According to r2SCAN+rVV10 with HSE06 band edges, hexagonal technetium (10-10) on hexagonal beryllium oxide (10-10) (remark: this method failed a lab check: a barrier's change between two metals on one substrate) has a Schottky barrier height for electrons of 4.90 eV and a Schottky barrier height for holes of 4.69 eV. According to PET-MAD-S 1.6 (machine-learned potential), YSr2 (R-3m) has a V/N of 44.2 Å^3/atom. According to r2SCAN meta-GGA, NiWP8 (P-31c) has a 5d-projected electron count per W site in the occupied bands of 5.3, a band center ε_5d − EF of occupied W states of -3.05 eV, a 3d-projected electron count per Ni site in the occupied bands of 8.7, a band center ε_3d − EF of occupied Ni states of -3.38 eV, a 3p-projected electron count per P site in the occupied bands of 3.4 and a band center ε_3p − EF of occupied P states of -5.22 eV. At the r2SCAN with spin–orbit coupling level, mobile electrons in HgTlAsS3 (Cmce) shows a thermoelectric power (TEP) at room temperature with doping of 1e+18 per cubic centimetre of -430 μV/K, a thermoelectric power (TEP) at room temperature with doping of 1e+19 per cubic centimetre of -237 μV/K and a thermoelectric power (TEP) at room temperature with doping of 1e+20 per cubic centimetre of -83 μV/K. At the r2SCAN+rVV10 level, K3Al2Sb3 (Cmcm) shows a VB1–VB2 splitting of 0.30 eV. At the r2SCAN meta-GGA level, Cr5W11 (Pm) shows an incompressibility of 249 GPa. According to r2SCAN+rVV10, Ca3Ga2Sb4 (Pnnm) has a band center ε_5p − EF of occupied Sb states of -2.45 eV. According to r2SCAN meta-GGA, LaRuZn2 (C2/c) has a free-carrier plasma frequency of 3.41 eV, a Fermi velocity vF (rms) of 3.97 ×10⁵ m/s, a λ × ρ0 of 18.4 ×10⁻¹⁶ Ω m², a lowest Drude plasma frequency of 2.60 eV, a maximum plasma frequency of 4.41 eV and a resistivity–mean free path product along the best axis of 11.9 ×10⁻¹⁶ Ω m². At the r2SCAN+U level, MnNiDy2O6 (P2_1/c) shows an incompressibility of 198 GPa. At the r2SCAN meta-GGA level, Sc2ZrCu4Ge4 (Immm) shows a free-carrier plasma frequency of 3.11 eV, a Fermi velocity vF (rms) of 4.55 ×10⁵ m/s, a λ × ρ0 of 26.5 ×10⁻¹⁶ Ω m², a lowest Drude plasma frequency of 2.47 eV, a maximum plasma frequency of 3.49 eV and a resistivity–mean free path product along the best axis of 22.9 ×10⁻¹⁶ Ω m². According to r2SCAN meta-GGA, Au4PdHf (C2/m) has an elastic stiffness C46 of -16.7 GPa. At the r2SCAN meta-GGA level, ThCr4Al8 (I4/mmm) shows a size of the spin moment per chromium atom with spin-orbit interaction included of 2.89 μ_B. At the rev-vdW-DF2 level, a neutral Nb vacancy (site 1 of 2) in NbC (P63/mmc) (48-atom cell, Nb-rich) (remark: doubtful: it includes the strain energy of another functional's geometry) shows a formation enthalpy of 4.95 eV. According to r2SCAN+U, CrBa2O4 (P2_1/c) has an elastic stiffness C44 of 32.8 GPa, an elastic stiffness C55 of 22.6 GPa, an elastic stiffness C66 of 35.5 GPa, an elastic stiffness C15 of -18.8 GPa, an elastic stiffness C25 of -5.2 GPa and an elastic stiffness C35 of 0.1 GPa. According to r2SCAN+rVV10, Na4NdHo3Te8 (R-3m) (remark: 4f levels left out) has a calculated energy gap of 1.42 eV. According to r2SCAN meta-GGA, Pd2SmGe2 (I4/mmm) has a highest phonon frequency ω_max of 259 cm-1, a phonon band center of 133 cm-1, a TD derived from the average phonon frequency of 254 K, a largest phonon band gap of 25 cm-1, a zero-point vibrational energy of 24.7 meV per atom and a specific heat capacity at constant volume cV (T = 298 K) of 0.236 J/(g K). At the DFT (PBEsol) level, Pt7W (Fm-3m) shows a formation energy per atom of -0.08 eV per atom. According to r2SCAN meta-GGA, AgYb3O6 (P-1) has a size of the spin moment per ytterbium atom with spin-orbit interaction included of 0.85 μ_B. At the HSE06 hybrid DFT level, LiNaSe (Cmme) shows a calculated minimum direct band gap of 2.880 eV. According to r2SCAN+rVV10, the gold (110)–1L-GaSe interface has an unrelaxed work of separation W_sep of 0.596 J/m², an interfacial separation d_int of 2.60 Å, a work function Φ of the contact of 5.007 eV and an E_vac(with sheet) − E_vac(without sheet) of -0.863 eV. At the HSE06 with spin–orbit coupling level, mobile holes (h⁺) in Na2SiO2(OH)2·4H2O (P-1) (remark: The holes are so heavy that they may hop rather than move in bands, which the calculation assumes) shows a largest ratio of power factor to scattering time at room temperature of 3.2 ×10¹⁰ W/(m K² s), a largest ratio of power factor to scattering time at 600 K of 3.1 ×10¹⁰ W/(m K² s) and a largest ratio of power factor to scattering time at 900 K of 3.6 ×10¹⁰ W/(m K² s). According to r2SCAN with spin–orbit coupling, holes in beta-K2CO3 (C2/c) (remark: The holes are so heavy that they may hop rather than move in bands, which the calculation assumes) has a thermoelectric power (TEP) at room temperature with doping of 1e+18 per cubic centimetre of 774 μV/K, a thermoelectric power (TEP) at room temperature with doping of 1e+19 per cubic centimetre of 576 μV/K, a thermoelectric power (TEP) at room temperature with doping of 1e+20 per cubic centimetre of 378 μV/K and a thermoelectric power (TEP) at room temperature with doping of 1e+21 per cubic centimetre of 182 μV/K. At the r2SCAN meta-GGA level, Zn2Ag2Y (I4/mmm) shows a 4d-projected electron count per Y site in the occupied bands of 2.4, a band center ε_4d − EF of occupied Y states of -1.90 eV, a 4d-projected electron count per Ag site in the occupied bands of 9.8, a band center ε_4d − EF of occupied Ag states of -5.05 eV, a 3d-projected electron count per Zn site in the occupied bands of 10 and a band center ε_3d − EF of occupied Zn states of -7.53 eV. At the r2SCAN+U level, Ni2HfGeO6 (R3) shows a V/N of 10.3 Å^3/atom. According to r2SCAN meta-GGA, Ga4Cu4Sr (I4/m) (remark: metallic, and in good metals electrons carry most of the heat) has a Pugh's ductility index (B/G) of 2.41, a vl of 4.49 km s⁻¹, a transverse elastic wave velocity vt of 2.32 km s⁻¹, a mean sound velocity vm of 2.60 km s⁻¹, a Debye temperature of 297 K and a lower limit of lattice thermal conductivity of 0.75 W/(m K). At the r2SCAN+rVV10 with HSE06 band edges level, Cu(001) on SrO-ended SrTiO3(001) (cubic perovskite structure) shows a Schottky barrier height for electrons of 0.550 eV. According to rev-vdW-DF2, GaInCl6 (C2) (in the InAlCl6 lattice) has a calculated energy gap of 3.34 eV. At the r2SCAN meta-GGA level, TiNb (Cmmm) (in the NbAl lattice) shows a calculated energy gap of 0.00 eV. According to r2SCAN+rVV10, tetragonal OsAl2 (001)/cubic lithium fluoride (100) has a work of separation (WoS) of 0.299 J/m², a shortest interatomic distance across the interface of 3.02 Å and an interface dipole potential step ΔV of 0.631 eV. At the r2SCAN+rVV10 with HSE06 band edges level, S on Hg's site in MgHg2S3 (Imm2) (in the growth that favours it most) (remark: further charges may be stable) shows an E_f(q = +4, EF = E_VBM) of 1.23 eV, an E_f(q = +2, EF = E_VBM) of 0.83 eV, an E_f(q = +1, EF = E_VBM) of 1.14 eV and an E_f(q = 0, EF = E_VBM) of 1.89 eV. According to r2SCAN meta-GGA, In9Ir2Ba (P6/mmm) has a worst-axis ρ0λ of 49.3 ×10⁻¹⁶ Ω m². According to r2SCAN meta-GGA, CrVB4 (Immm) has an elastic stiffness C44 of 184 GPa, an elastic stiffness C55 of 191 GPa and an elastic stiffness C66 of 274 GPa.